Formula, Symmetry, Functional, Result
Pd8ZnP2, C2/m, r²SCAN, mean Bader effective charge Q_B of Pd -0.09 e; mean Bader effective charge Q_B of Zn 0.51 e; mean Bader effective charge Q_B of P 0.10 e
CaScAu4Ga2, R-3m, r²SCAN, mean Bader effective charge Q_B of Ca 1.43 e; mean Bader effective charge Q_B of Sc 1.67 e; mean Bader effective charge Q_B of Au -0.97 e; mean Bader effective charge Q_B of Ga 0.39 e